Simulation summary

Q: What does DFT (r2SCAN) give for BaLaPd10 (Pmmm)?
A: The DOS(EF) is 0.96 per eV per atom.